Compound, Symmetry, Case, Theory, Remark, Result
K4Ru2OCl10, I4/mmm, "F on O's site, in equilibrium with the phases into which the crystal would decompose", r²SCAN+rVV10 with HSE06 band edges, -, "E_f(q = +1, EF = E_VBM) -1.02 eV; E_f(q = 0, EF = E_VBM) 0.17 eV"
wurtzite InSb, -, "Mg_In defect, at the allowed chemical potentials that minimize its formation energy", r²SCAN+rVV10 with HSE06 band edges, -, "E_f(q = 0, EF = E_VBM) 0.49 eV; E_f(q = -1, EF = E_VBM) 0.52 eV"
Ge5Si11, #1, "N_Ge defect, Wyckoff site 1a, (x, y, z) = (0.0, 0.87, 0.37), atomic chemical potentials minimizing the defect formation energy", r²SCAN with HSE06 band edges, -, "E_f(q = +1, EF = E_VBM) 3.49 eV; E_f(q = 0, EF = E_VBM) 3.50 eV; E_f(q = -1, EF = E_VBM) 4.18 eV"
BaGeF6, #166, "Al_Ge defect, at the allowed chemical potentials that minimize its formation energy", r²SCAN with HSE06 band edges, further charges may be stable, "E_f(q = -1, EF = E_VBM) 3.32 eV"
Na2BeB2O5, C2/c, "interstitial Be, in the growth that favours it most", r²SCAN with HSE06 band edges, -, "E_f(q = +2, EF = E_VBM) -4.95 eV; E_f(q = +1, EF = E_VBM) 0.28 eV; E_f(q = 0, EF = E_VBM) 4.08 eV; E_f(q = -1, EF = E_VBM) 10.61 eV; E_f(q = -2, EF = E_VBM) 17.66 eV"
Hf3Ni4Bi4, #121, "C_Bi defect, crystallographic site 4e at (0, 0, 0.27), synthesis conditions most favoring the defect", r²SCAN with HSE06 band edges, -, "E_f(q = +3, EF = E_VBM) 6.28 eV; E_f(q = +2, EF = E_VBM) 5.87 eV; E_f(q = +1, EF = E_VBM) 5.55 eV; E_f(q = 0, EF = E_VBM) 5.84 eV; E_f(q = -1, EF = E_VBM) 6.40 eV"
NdSF, #129, "Cl_S defect, at the allowed chemical potentials that minimize its formation energy", r²SCAN with HSE06 band edges, "further charges may be stable; Its formation energy is below zero at every Fermi level, so either the crystal takes up this defect in bulk, or a competing phase that would limit it isn't listed", "E_f(q = +1, EF = E_VBM) -2.51 eV; E_f(q = 0, EF = E_VBM) -0.38 eV"
RhSbS3, Pnma, "Sb vacancy, in the growth that favours it most", r²SCAN with HSE06 band edges, further charges may be stable, "E_f(q = +1, EF = E_VBM) 1.74 eV; E_f(q = -1, EF = E_VBM) 1.90 eV; E_f(q = -2, EF = E_VBM) 2.26 eV; E_f(q = -3, EF = E_VBM) 2.94 eV"
IrPS, #198, "Va_P defect, at the allowed chemical potentials that minimize its formation energy", r²SCAN with HSE06 band edges, -, "E_f(q = +1, EF = E_VBM) 2.04 eV; E_f(q = 0, EF = E_VBM) 3.22 eV; E_f(q = -1, EF = E_VBM) 4.79 eV; E_f(q = -2, EF = E_VBM) 6.92 eV; E_f(q = -3, EF = E_VBM) 9.64 eV"
Ti3GeO8, #21, "Sm_Ti defect, 4k site at (0.25, 0.25, 0.75), growth conditions most favorable to the defect", r²SCAN with HSE06 band edges, -, "E_f(q = +1, EF = E_VBM) 3.92 eV; E_f(q = 0, EF = E_VBM) 3.89 eV; E_f(q = -1, EF = E_VBM) 5.05 eV"
LaVO4, #14, "Va_O defect, crystallographic site 4e at (0.39, 0.22, 0.12), synthesis conditions most favoring the defect", r²SCAN with HSE06 band edges, further charges may be stable, "E_f(q = +2, EF = E_VBM) -5.72 eV; E_f(q = +1, EF = E_VBM) -2.38 eV"
Hf2TeS6, #12, "Va_S defect, 4i site, fractional coordinates 0.49, 0, 0.74, growth regime where this defect forms most readily", r²SCAN+rVV10 with HSE06 band edges, -, "E_f(q = +2, EF = E_VBM) 0.05 eV; E_f(q = +1, EF = E_VBM) 0.78 eV; E_f(q = 0, EF = E_VBM) 1.30 eV; E_f(q = -1, EF = E_VBM) 2.64 eV; E_f(q = -2, EF = E_VBM) 4.04 eV"